| Formula | Symmetry | Case | Theory | Result |
|---|---|---|---|---|
| SrLaPt2 | P21/m | - | DFT (r2SCAN) | interband ε2 (0.5 eV) 39; interband ε2 (0.75 eV) 14; interband ε2 (1 eV) 11; interband ε2 (1.25 eV) 10; interband ε2 (1.5 eV) 12; interband ε2 (2 eV) 15 |
| Y2O2Te | I4/mmm | - | DFT (r2SCAN) | static dielectric constant 23 |
| NaTlNiF6 | P-31c | - | r2SCAN+U shifted to the HSE06 gap | refractive index at long wavelengths 1.55; electronic permittivity 2.41; refractive index at 589 nm 1.57; birefringence at long wavelengths 0.067; birefringence at 589 nm 0.074; Abbe number 36 |
| C15H8F2O | Pmn21 | - | r2SCAN+rVV10 | energy above hull 326 meV/atom; cohesive energy 5.46 eV/atom; density 1.47 g/cm³ |
| NiAuPb2 | P-3m1 | - | hybrid DFT (HSE06) | lowest optical phonon at the zone centre (negative if imaginary) 77.39 cm⁻¹ |
| Ba2AuBi | Fm-3m | - | DFT (PBEsol) | lowest optical phonon at the zone centre (negative if imaginary) 32.52 cm⁻¹ |
| brannerite-type ZnV2O6 | - | vanadium-site Si | hybrid DFT (HSE06) | transition level above valence band (+2/+1) 1.27 eV; transition level below conduction band (+2/+1) 2.55 eV; transition level above valence band (+1/0) 1.29 eV; transition level below conduction band (+1/0) 2.52 eV; transition level above valence band (0/-1) 1.35 eV; transition level below conduction band (0/-1) 2.47 eV |
| CuAg2Zn6 | C2/c | - | DFT (r2SCAN) | formation energy 0.0 eV per atom |
| Ag3SbSe4 | I-42m | - | r2SCAN+rVV10 | formation energy -0.1 eV per atom |
| TiTa2Si2 | P4/mbm | - | PET-OMat-S (machine-learned potential) | formation energy -0.7 eV per atom |
| Hf3TaN | Pm-3m | - | DFT (r2SCAN) | net magnetic moment 0.0 μB per atom |
| Zr2Zn16Ga | R3m | - | DFT (r2SCAN) | states at the Fermi level per eV per atom of its element (Zr 4d) 0.98; states at the Fermi level per eV per atom of its element (Zn 3d) 0.006; states at the Fermi level per eV per atom of its element (Ga 4s) 0.035; states at the Fermi level per eV per atom of its element (Ga 4p) 0.16 |